First-principles data

| Compound | Space group | System | Method | Remark | Result |
|---|---|---|---|---|---|
| Hf₂Se₃S₃ | #6 | mobile electrons | HSE06+SOC | - | Seebeck coefficient at 900 K (doping 1e+18 per cm³) -707 μV/K; Seebeck coefficient at 900 K (doping 1e+19 per cm³) -519 μV/K; Seebeck coefficient at 900 K (doping 1e+20 per cm³) -321 μV/K; Seebeck coefficient at 900 K (doping 1e+21 per cm³) -128 μV/K |
| KLiYF₅ | #14 | mobile electrons | HSE06+SOC | - | Seebeck coefficient at 900 K (doping 1e+18 per cm³) -578 μV/K; Seebeck coefficient at 900 K (doping 1e+19 per cm³) -381 μV/K; Seebeck coefficient at 900 K (doping 1e+20 per cm³) -192 μV/K |
| LiCdBO₃ | #2 | mobile electrons | r2SCAN+SOC | - | Seebeck coefficient at 900 K (doping 1e+18 per cm³) -544 μV/K; Seebeck coefficient at 900 K (doping 1e+19 per cm³) -347 μV/K; Seebeck coefficient at 900 K (doping 1e+20 per cm³) -164 μV/K |
| In₄P₆N₁₂S | #8 | mobile electrons | r2SCAN+SOC | The undoped crystal's own electrons and holes change the coefficient by 10 μV/K or more up to 10¹⁹ per cm³ at 900 K, and the second set's often at heavier doping and lower temperature too. Those values hang on the gap, and on giving electrons and holes the same relaxation time. r2SCAN usually makes a gap too narrow. HSE06 gives these bands a gap of 1.52 eV | Seebeck coefficient at 900 K (doping 1e+18 per cm³) -333 μV/K; Seebeck coefficient at 900 K (doping 1e+19 per cm³) -514 μV/K; Seebeck coefficient at 900 K (doping 1e+20 per cm³) -331 μV/K; Seebeck coefficient at 900 K (doping 1e+21 per cm³) -148 μV/K |
| BaSnF₆ | #148 | p-type conduction | HSE06+SOC | The holes are so heavy that they may hop rather than move in bands, which the calculation assumes | Seebeck coefficient at 900 K (doping 1e+18 per cm³) 961 μV/K; Seebeck coefficient at 900 K (doping 1e+19 per cm³) 762 μV/K; Seebeck coefficient at 900 K (doping 1e+20 per cm³) 564 μV/K; Seebeck coefficient at 900 K (doping 1e+21 per cm³) 365 μV/K |
| Rb2Si2O5 | C2/c | electrons | r2SCAN+SOC | - | Seebeck coefficient at 900 K (doping 1e+18 per cm³) -545 μV/K; Seebeck coefficient at 900 K (doping 1e+19 per cm³) -348 μV/K; Seebeck coefficient at 900 K (doping 1e+20 per cm³) -162 μV/K |
| wurtz-stannite AgCd₂GaS₄ | - | mobile electrons | HSE06+SOC | - | Seebeck coefficient at 900 K (doping 1e+18 per cm³) -423 μV/K; Seebeck coefficient at 900 K (doping 1e+19 per cm³) -232 μV/K; Seebeck coefficient at 900 K (doping 1e+20 per cm³) -84 μV/K |
| SrHfO₃ | #62 | p-type conduction | r2SCAN+SOC | - | Seebeck coefficient at 900 K (doping 1e+18 per cm³) 902 μV/K; Seebeck coefficient at 900 K (doping 1e+19 per cm³) 703 μV/K; Seebeck coefficient at 900 K (doping 1e+20 per cm³) 505 μV/K; Seebeck coefficient at 900 K (doping 1e+21 per cm³) 308 μV/K |
| MgGe2Se3 | Immm | electrons | HSE06+SOC | - | Seebeck coefficient at 900 K (doping 1e+18 per cm³) -590 μV/K; Seebeck coefficient at 900 K (doping 1e+19 per cm³) -473 μV/K; Seebeck coefficient at 900 K (doping 1e+20 per cm³) -284 μV/K; Seebeck coefficient at 900 K (doping 1e+21 per cm³) -126 μV/K |
| GeRuS | #31 | mobile electrons | HSE06+SOC | - | Seebeck coefficient at 900 K (doping 1e+18 per cm³) -703 μV/K; Seebeck coefficient at 900 K (doping 1e+19 per cm³) -511 μV/K; Seebeck coefficient at 900 K (doping 1e+20 per cm³) -318 μV/K; Seebeck coefficient at 900 K (doping 1e+21 per cm³) -154 μV/K |
| BaSrMgAs₂ | #36 | mobile electrons | HSE06+SOC | - | Seebeck coefficient at 900 K (doping 1e+18 per cm³) -544 μV/K; Seebeck coefficient at 900 K (doping 1e+19 per cm³) -348 μV/K; Seebeck coefficient at 900 K (doping 1e+20 per cm³) -170 μV/K; Seebeck coefficient at 900 K (doping 1e+21 per cm³) -82 μV/K |
| CdBeTe₂ | #122 | p-type conduction | r2SCAN+SOC | - | Seebeck coefficient at 900 K (doping 1e+18 per cm³) 620 μV/K; Seebeck coefficient at 900 K (doping 1e+19 per cm³) 422 μV/K; Seebeck coefficient at 900 K (doping 1e+20 per cm³) 233 μV/K; Seebeck coefficient at 900 K (doping 1e+21 per cm³) 91 μV/K |
| beta-GaN | - | p-type conduction | HSE06+SOC | - | Seebeck coefficient at 900 K (doping 1e+18 per cm³) 766 μV/K; Seebeck coefficient at 900 K (doping 1e+19 per cm³) 568 μV/K; Seebeck coefficient at 900 K (doping 1e+20 per cm³) 370 μV/K; Seebeck coefficient at 900 K (doping 1e+21 per cm³) 182 μV/K |
| SrSnF₆ | #225 | mobile electrons | HSE06+SOC | - | Seebeck coefficient at 900 K (doping 1e+18 per cm³) -587 μV/K; Seebeck coefficient at 900 K (doping 1e+19 per cm³) -390 μV/K; Seebeck coefficient at 900 K (doping 1e+20 per cm³) -201 μV/K; Seebeck coefficient at 900 K (doping 1e+21 per cm³) -62 μV/K |
| SrCu2SiSe4 | I222 | holes | r2SCAN+SOC | The undoped crystal's own electrons and holes change the coefficient by 10 μV/K or more up to 10¹⁸ per cm³ at 900 K, and the second set's often at heavier doping and lower temperature too. Those values hang on the gap, and on giving electrons and holes the same relaxation time. r2SCAN usually makes a gap too narrow. HSE06 gives these bands a gap of 1.31 eV | Seebeck coefficient at 900 K (doping 1e+18 per cm³) 287 μV/K; Seebeck coefficient at 900 K (doping 1e+19 per cm³) 338 μV/K; Seebeck coefficient at 900 K (doping 1e+20 per cm³) 162 μV/K |
| Sr₃In₂O₆ | #139 | p-type conduction | r2SCAN+SOC | - | Seebeck coefficient at 900 K (doping 1e+18 per cm³) 690 μV/K; Seebeck coefficient at 900 K (doping 1e+19 per cm³) 493 μV/K; Seebeck coefficient at 900 K (doping 1e+20 per cm³) 297 μV/K; Seebeck coefficient at 900 K (doping 1e+21 per cm³) 123 μV/K |
| LaTiO2N | I212121 | holes | HSE06+SOC | - | Seebeck coefficient at 900 K (doping 1e+18 per cm³) 716 μV/K; Seebeck coefficient at 900 K (doping 1e+19 per cm³) 518 μV/K; Seebeck coefficient at 900 K (doping 1e+20 per cm³) 320 μV/K; Seebeck coefficient at 900 K (doping 1e+21 per cm³) 130 μV/K |
| MgSc₂HfO₆ | #146 | p-type conduction | HSE06+SOC | The holes are so heavy that they may hop rather than move in bands, which the calculation assumes | Seebeck coefficient at 900 K (doping 1e+18 per cm³) 901 μV/K; Seebeck coefficient at 900 K (doping 1e+19 per cm³) 703 μV/K; Seebeck coefficient at 900 K (doping 1e+20 per cm³) 504 μV/K; Seebeck coefficient at 900 K (doping 1e+21 per cm³) 306 μV/K |
| C₂H₅KN₃O₄PS | #2 | mobile electrons | r2SCAN+SOC | - | Seebeck coefficient at 900 K (doping 1e+18 per cm³) -743 μV/K; Seebeck coefficient at 900 K (doping 1e+19 per cm³) -545 μV/K; Seebeck coefficient at 900 K (doping 1e+20 per cm³) -346 μV/K; Seebeck coefficient at 900 K (doping 1e+21 per cm³) -137 μV/K |
| Ca₅Al₂P₆ | #55 | p-type conduction | r2SCAN+SOC | The undoped crystal's own electrons and holes change the coefficient by 10 μV/K or more up to 10¹⁹ per cm³ at 900 K, and the second set's often at heavier doping and lower temperature too. Those values hang on the gap, and on giving electrons and holes the same relaxation time. r2SCAN usually makes a gap too narrow. HSE06 gives these bands a gap of 1.19 eV | Seebeck coefficient at 900 K (doping 1e+18 per cm³) 182 μV/K; Seebeck coefficient at 900 K (doping 1e+19 per cm³) 438 μV/K; Seebeck coefficient at 900 K (doping 1e+20 per cm³) 260 μV/K; Seebeck coefficient at 900 K (doping 1e+21 per cm³) 51 μV/K |
| Cs₂LiAl₃F₁₂ | #166 | mobile electrons | r2SCAN+SOC | - | Seebeck coefficient at 900 K (doping 1e+18 per cm³) -548 μV/K; Seebeck coefficient at 900 K (doping 1e+19 per cm³) -352 μV/K; Seebeck coefficient at 900 K (doping 1e+20 per cm³) -167 μV/K |
| CaPdBN | #129 | mobile electrons | HSE06+SOC | - | Seebeck coefficient at 900 K (doping 1e+18 per cm³) -22 μV/K; Seebeck coefficient at 900 K (doping 1e+19 per cm³) -28 μV/K; Seebeck coefficient at 900 K (doping 1e+20 per cm³) -74 μV/K; Seebeck coefficient at 900 K (doping 1e+21 per cm³) -104 μV/K |
| Cd2TeS | P-4m2 | holes | r2SCAN+SOC | The undoped crystal's own electrons and holes change the coefficient by 10 μV/K or more up to 10¹⁸ per cm³ at 900 K, and the second set's often at heavier doping and lower temperature too. Those values hang on the gap, and on giving electrons and holes the same relaxation time. r2SCAN usually makes a gap too narrow. HSE06 gives these bands a gap of 1.15 eV | Seebeck coefficient at 900 K (doping 1e+18 per cm³) 487 μV/K; Seebeck coefficient at 900 K (doping 1e+19 per cm³) 461 μV/K; Seebeck coefficient at 900 K (doping 1e+20 per cm³) 284 μV/K; Seebeck coefficient at 900 K (doping 1e+21 per cm³) 151 μV/K |
| Sr₅As₂P₆ | #12 | mobile electrons | HSE06+SOC | - | Seebeck coefficient at 900 K (doping 1e+18 per cm³) -689 μV/K; Seebeck coefficient at 900 K (doping 1e+19 per cm³) -491 μV/K; Seebeck coefficient at 900 K (doping 1e+20 per cm³) -298 μV/K; Seebeck coefficient at 900 K (doping 1e+21 per cm³) -117 μV/K |
| 6R-PbI2 | R-3m | electrons | HSE06+SOC | - | Seebeck coefficient at 900 K (doping 1e+18 per cm³) -593 μV/K; Seebeck coefficient at 900 K (doping 1e+19 per cm³) -395 μV/K; Seebeck coefficient at 900 K (doping 1e+20 per cm³) -204 μV/K; Seebeck coefficient at 900 K (doping 1e+21 per cm³) -53 μV/K |
| BiSbTe₂S | #160 | p-type conduction | HSE06+SOC | - | Seebeck coefficient at 900 K (doping 1e+19 per cm³) 133 μV/K; Seebeck coefficient at 900 K (doping 1e+20 per cm³) 238 μV/K; Seebeck coefficient at 900 K (doping 1e+21 per cm³) 116 μV/K |
| alpha-NdB₃O₆ | - | mobile electrons | HSE06 | - | Seebeck coefficient at 900 K (doping 1e+18 per cm³) -794 μV/K; Seebeck coefficient at 900 K (doping 1e+19 per cm³) -596 μV/K; Seebeck coefficient at 900 K (doping 1e+20 per cm³) -398 μV/K; Seebeck coefficient at 900 K (doping 1e+21 per cm³) -198 μV/K |
| chalcopyrite ZnSiP2 | I-42d | electrons | r2SCAN+SOC | - | Seebeck coefficient at 900 K (doping 1e+18 per cm³) -645 μV/K; Seebeck coefficient at 900 K (doping 1e+19 per cm³) -448 μV/K; Seebeck coefficient at 900 K (doping 1e+20 per cm³) -257 μV/K; Seebeck coefficient at 900 K (doping 1e+21 per cm³) -103 μV/K |
| Cs₂ZrSe₃ | #63 | p-type conduction | HSE06+SOC | - | Seebeck coefficient at 900 K (doping 1e+18 per cm³) 689 μV/K; Seebeck coefficient at 900 K (doping 1e+19 per cm³) 491 μV/K; Seebeck coefficient at 900 K (doping 1e+20 per cm³) 294 μV/K; Seebeck coefficient at 900 K (doping 1e+21 per cm³) 107 μV/K |
| anti-bixbyite Zn₃N₂ | - | mobile electrons | HSE06+SOC | - | Seebeck coefficient at 900 K (doping 1e+18 per cm³) -346 μV/K; Seebeck coefficient at 900 K (doping 1e+19 per cm³) -171 μV/K |
| AuAsTe | Pca21 | electrons | HSE06+SOC | - | Seebeck coefficient at 900 K (doping 1e+18 per cm³) -267 μV/K; Seebeck coefficient at 900 K (doping 1e+19 per cm³) -389 μV/K; Seebeck coefficient at 900 K (doping 1e+20 per cm³) -223 μV/K; Seebeck coefficient at 900 K (doping 1e+21 per cm³) -110 μV/K |
| wolframite InTaO₄ | #13 | p-type conduction | r2SCAN+SOC | - | Seebeck coefficient at 900 K (doping 1e+18 per cm³) 884 μV/K; Seebeck coefficient at 900 K (doping 1e+19 per cm³) 686 μV/K; Seebeck coefficient at 900 K (doping 1e+20 per cm³) 488 μV/K; Seebeck coefficient at 900 K (doping 1e+21 per cm³) 292 μV/K |